Co4HfNbSi4 in Cmmm, +2.4% uniaxial strain along [100]
functional: DFT-r2SCAN
first-shell Si bond distance (max.): 2.322 Å
mean lateral strain ε_lat: -0.520 %